DFT results

MgTi$_{2}$C (space group R-3m) by r2SCAN meta-GGA -> density of states within about 0.2 eV of the Fermi level 0.521 states/eV per atom, mean Fermi velocity 2.913 10⁵ m/s
ZnFeSi$_{2}$O$_{6}$ (space group C2/c) by r2SCAN+U -> rms displacement at 298 K (Zn, a) 0.094 Å, rms displacement at 298 K (Zn, b) 0.092 Å, rms displacement at 298 K (Zn, c) 0.079 Å, rms displacement at 298 K (Fe, a) 0.087 Å, rms displacement at 298 K (Fe, b) 0.086 Å, rms displacement at 298 K (Fe, c) 0.070 Å
Li$_{11}$Ti$_{24}$N$_{36}$ (space group Pmmm) by DFT (PBEsol) -> bulk modulus 217 GPa
LaAcS$_{4}$ (space group Cm) by r2SCAN+rVV10 shifted to the HSE06 gap -> refractive index at long wavelengths 2.43, electronic permittivity 5.93, refractive index at 589 nm 2.57, birefringence at long wavelengths 0.329, birefringence at 589 nm 0.418, Abbe number 14
PtSnSe$_{4}$ (space group P2/m), at 600 K by r2SCAN+rVV10 -> lattice thermal conductivity 6.5 W/(m K), isotopically pure lattice thermal conductivity 6.6 W/(m K), lattice thermal conductivity in 100 nm grains 4.5 W/(m K), lattice thermal diffusivity 3.8 mm²/s, isochoric heat capacity 1.72 MJ/(m³ K), heat capacity weighted anharmonic linewidth percent of frequency 1.7
RbNaInI$_{6}$ (space group P1) by r2SCAN+rVV10 -> plasma frequency 2.41 eV, rms Fermi velocity 12.6 ×10⁵ m/s, resistivity times mean free path 106 ×10⁻¹⁶ Ω m², lowest plasma frequency 0.01 eV, highest plasma frequency 4.18 eV, resistivity times mean free path along best axis 35.2 ×10⁻¹⁶ Ω m²
Tl$_{2}$CS$_{3}$ (space group C2/c), (11-1) surface, terminated by S over TlS, from the bulk band edges by HSE06 hybrid DFT -> surface ionization energy 5.65 eV
ZnSn0.75Ge0.25P2 (space group I-42d), random alloy by HSE06 hybrid DFT -> calculated band gap with spin-orbit coupling 1.69 eV
Cs$_{5}$RbCl$_{2}$Br$_{4}$ (space group C2/m) by MACE-MPA-0 (machine-learned potential) -> bulk modulus 12 GPa
CsNa$_{2}$AlSb$_{2}$ (space group Ibam) by r2SCAN+rVV10 -> field gradient Vzz (Sb) 14.7 ×10²¹ V/m², field gradient's asymmetry (Sb) 0.41, quadrupole coupling size (Sb) 193 MHz, highest NQR line (Sb) 56.0 MHz
ZrSnN2 (space group R3m) by r2SCANh -> volume 16.6 Å³ per atom
Ta3Mn (space group Immm) by r2SCAN meta-GGA -> field gradient Vzz (Mn) 1.47 ×10²¹ V/m², field gradient's asymmetry (Mn) 0.22, quadrupole coupling size (Mn) 11.8 MHz, highest NQR line (Mn) 3.49 MHz
Yb$_{2}$SI$_{2}$ (space group R-3m) by r2SCAN+rVV10 -> electron mass (in the ab plane) 0.37 m_e, electron mass (along c) 6.9 m_e
Ta5Rh (space group P4/mmm), +1% biaxial strain in the (001) plane by HSE06 hybrid DFT -> lowest optical phonon at the zone centre (negative if imaginary) 71.27 cm⁻¹
hexagonal Li$_{2}$O$_{2}$ (space group P6$_{3}$/mmc), (10-12) surface, terminated by O over Li, from the bulk band edges by r2SCAN meta-GGA -> surface ionization energy 5.36 eV
BaPdSi$_{3}$ (space group I4mm), (103) surface by r2SCAN meta-GGA -> surface energy 0.85 J/m²
ordered PtGa$_{0.25}$Al$_{0.75}$ (space group P4/mmm) by DFT (PBEsol) -> lowest optical phonon at the zone centre (negative if imaginary) 30.11 cm⁻¹
CSi3 (space group P-6m2), +1.5% biaxial strain in the (0001) plane by PET-OMat-S (machine-learned potential) -> lowest optical phonon at the zone centre (negative if imaginary) 80.50 cm⁻¹
BiIn$_{3}$Te$_{2}$ (space group I4/mmm) by r2SCAN+rVV10 -> permittivity at 633 nm (ε1) -5.4, permittivity at 633 nm (ε2) 25
Ba$_{2}$CaC$_{6}$O$_{6}$N$_{6}$ (space group R-3), N-site vacancy ($\mathrm{V_{N}}$) by r2SCAN with HSE06 band edges (remark: further charges may be stable) -> zero phonon line (hole capture at charge 0) 3.11 eV, relaxation energy (hole capture at charge 0) 1.03 eV, mean phonon energy (hole capture at charge 0) 131 meV, classical barrier to nonradiative capture (hole capture at charge 0) 1.05 eV, emission peak if radiative (hole capture at charge 0) 2.08 eV, emission width at 300 K (hole capture at charge 0) 0.87 eV
RaSb$_{2}$O$_{6}$ (space group P-31m), +1.5% biaxial strain in the (0001) plane by HSE06 hybrid DFT -> volume 16.7 Å³ per atom
Ca$_{2}$PtGa$_{2}$ (space group C2/m) by r2SCAN meta-GGA -> states at the Fermi level 0.52 per eV per atom
Ti$_{2}$Ni$_{9}$Si (space group P4/mmm) by r2SCAN meta-GGA -> colour CIELAB (L*) 83, colour CIELAB (a*) 2, colour CIELAB (b*) -1, colour CIELAB (C*) 2
DyBi$_{2}$O$_{4}$Cl (space group P4/mmm), holes by r2SCAN + spin-orbit coupling -> highest power factor over relaxation time (300 K) 13 ×10¹⁰ W/(m K² s), highest power factor over relaxation time (600 K) 37 ×10¹⁰ W/(m K² s), highest power factor over relaxation time (900 K) 54 ×10¹⁰ W/(m K² s)
NiSnSe (space group Pca2$_{1}$) by r2SCAN meta-GGA -> interband ε2 (3 eV) 20, interband ε2 (5 eV) 8.1
ZrSi$_{2}$(010) grown on cubic CsPbBr$_{3}$(100) by r2SCAN+rVV10 -> shortest distance across 2.68 Å
PbTi$_{3}$O$_{7}$ (space group P2$_{1}$/m), interstitial Ti ($\mathrm{Ti_{i}}$) by r2SCAN with HSE06 band edges (remark: further charges may be stable) -> emission width at 300 K (hole capture at charge +3) 0.59 eV
ZrRhGe2 (space group Pbam) by r2SCAN meta-GGA -> resistivity times mean free path along worst axis 39.7 ×10⁻¹⁶ Ω m²
Ca$_{2}$Cu (space group C2/m) by r2SCAN meta-GGA -> mean Bader basin volume (Ca) 23.4 Å³, mean Bader basin volume (Cu) 42.9 Å³
beta-Ga$_{2}$O$_{3}$ (space group C2/m) by r2SCAN meta-GGA -> static dielectric constant 10.9; vs measured: static permittivity = 10 (approximate)
Sc$_{4}$TiVNi$_{6}$ (space group C2/m) by HSE06 hybrid DFT -> lowest optical phonon at the zone centre (negative if imaginary) 33.44 cm⁻¹
CaMgAu$_{2}$Sb$_{2}$ (space group Pm) by r2SCAN meta-GGA -> nearest neighbours (Mg–Au) 2.72 Å, nearest neighbours (Au–Sb) 2.76 Å, nearest neighbours (Ca–Au) 2.90 Å